First-principles data

| Compound | Symmetry | Theory | Cell volume V (8 atoms) [Å³] |
|---|---|---|---|
| β-PbO | Pbcm | HSE06+D3 | 147.8 |